Simulation summary

1. FePdAl2 (P4/mmm, tetragonal): r2SCAN Néel transition temperature 639 K, mean-field critical temperature 981 K, Weiss temperature -1200 K, bandwidth of spin-wave excitations 487 meV, maximum spin-wave velocity 190 km s⁻¹
2. Ti2FeRh2CuAl2 (P-4m2, tetragonal): r2SCAN Néel transition temperature 415 K, mean-field critical temperature 542 K, bandwidth of spin-wave excitations 487 meV, maximum spin-wave velocity 90 km s⁻¹
3. Cs2KCrH6 (Fm-3m): r2SCAN Néel transition temperature 0.91 K, mean-field critical temperature 1.5 K, Weiss temperature -4.5 K, bandwidth of spin-wave excitations 0.52 meV
4. Cu3(SeO3)2Cl2 (P-1, triclinic): r²SCAN+U Néel transition temperature 29 K, mean-field critical temperature 88 K, Weiss temperature -82 K, bandwidth of spin-wave excitations 40 meV, maximum spin-wave velocity 13 km s⁻¹, velocity of the slowest spin waves 4.8 km s⁻¹
5. WMo2Br12 (P-31m, trigonal): r²SCAN+U+rVV10 Néel transition temperature 24 K, mean-field critical temperature 55 K, Weiss temperature -47 K, bandwidth of spin-wave excitations 9.7 meV, maximum spin-wave velocity 4.2 km s⁻¹
6. NaCoF3 (Cmcm): r²SCAN+U Néel transition temperature 24 K, mean-field critical temperature 53 K, Weiss temperature -19 K, bandwidth of spin-wave excitations 12 meV, maximum spin-wave velocity 3.5 km s⁻¹, velocity of the slowest spin waves 0.36 km s⁻¹; vs experiment: NaCoF3 (Pnma): Néel temperature = 74 K (approximate, neutron diffraction), Curie-Weiss temperature = -207 K
7. Fe2SnBr8 (C2/m, monoclinic): r²SCAN+U+rVV10 Néel transition temperature 27 K, mean-field critical temperature 57 K, Weiss temperature -116 K, bandwidth of spin-wave excitations 6.0 meV, maximum spin-wave velocity 3.1 km s⁻¹, velocity of the slowest spin waves 1.9 km s⁻¹
8. inverse weberite MnGaF5·2H2O: r²SCAN+U Néel transition temperature 2.3 K, mean-field critical temperature 3.2 K, Weiss temperature -3.3 K, bandwidth of spin-wave excitations 0.35 meV, maximum spin-wave velocity 0.19 km s⁻¹, velocity of the slowest spin waves 0.13 km s⁻¹
9. CaNiP2O7 (P-1): r²SCAN+U Néel transition temperature 9.4 K, mean-field critical temperature 16 K, Weiss temperature -5.5 K, bandwidth of spin-wave excitations 5.6 meV, maximum spin-wave velocity 2.0 km s⁻¹, velocity of the slowest spin waves 0.77 km s⁻¹
10. NiTeO4 (P2/m, monoclinic): r²SCAN+U+rVV10 Néel transition temperature 19 K, mean-field critical temperature 32 K, Weiss temperature -10 K, bandwidth of spin-wave excitations 13 meV, maximum spin-wave velocity 4.3 km s⁻¹, velocity of the slowest spin waves 0.35 km s⁻¹
11. NiVSe3 (Ama2, orthorhombic): r2SCAN Néel transition temperature 158 K, mean-field critical temperature 226 K, Weiss temperature 194 K, bandwidth of spin-wave excitations 209 meV
12. MnGe13Si17P (Pm, monoclinic): r2SCAN Néel transition temperature 93 K, mean-field critical temperature 380 K, Weiss temperature -354 K, bandwidth of spin-wave excitations 62 meV, maximum spin-wave velocity 36 km s⁻¹
13. Sr4CaCr2O6S2 (P-4m2, tetragonal): r2SCAN Néel transition temperature 20 K, mean-field critical temperature 55 K, Weiss temperature -80 K, bandwidth of spin-wave excitations 9.8 meV, maximum spin-wave velocity 3.8 km s⁻¹
14. Mn(CO3)(SO4) (P21/m): r²SCAN+U+rVV10 Néel transition temperature 5.5 K, mean-field critical temperature 12 K, Weiss temperature -15 K, bandwidth of spin-wave excitations 3.1 meV, maximum spin-wave velocity 1.1 km s⁻¹
15. MnScInTe3 (Cmcm): r2SCAN Néel transition temperature 116 K, mean-field critical temperature 275 K, Weiss temperature -368 K, bandwidth of spin-wave excitations 35 meV, maximum spin-wave velocity 22 km s⁻¹